Computed values

Within vdW-DF-cx, tetragonal ScInAl2N4 (space group #115) (remark: doubtful: it includes the strain energy of another functional's geometry) is found to have a heat of formation of -1.3 eV per atom.
Within r²SCAN with HSE06 band edges, a Hf self-interstitial (Hf_i) in cubic Hf3GeO8 (space group #215) (growth conditions giving the lowest defect formation energy) is found to have a formation energy E_f of the defect with charge +3 for a Fermi level at the top of the valence band of -1.88 eV.
Within PET-OMAD-S (machine-learned potential), Sc2In3AlN6 (space group C2/m) is found to have a min. optical phonon freq. at Γ (imag. as negative) of 110.6 cm⁻¹, an average κ_L at 300 K of 5.997 W m-1 K-1 and an average κ_L at 300 K (isotopically pure) of 6.000 W m-1 K-1.
tetragonal Pr5GeSi2(101) surface (space group #140) (half a plane of Pr termination above Pr and Si) was studied in DFT (r2SCAN), where its isotropic surface stress f (tensile positive) equals 0.7 N/m.